First-principles data

a model fitted to full electron-phonon transport (PBEsol, on bands fitted to HSE06's, with spin-orbit coupling) run on rhombohedral CsRhTe2 in R-3m, rhombohedral, carriers: electrons finished: peak directionally averaged thermoelectric power factor for electrons, predicted by a model fit to full matrix elements = 56 μW/(cm K²)